{"formula": "Ba₅Hf₄O₁₃", "sg": "I4/mmm", "case": "uniaxially strained by +2% along [001], zero transverse strain", "xc": "r2SCAN meta-GGA", "effective mass of electrons [m₀]": 0.82}
{"formula": "scheelite-type CaMoO4", "sg": "I41/a", "case": "+6.75% shear strain between [110] and [001]", "xc": "DFT (PBEsol)", "effective mass of electrons [m₀]": 2.74}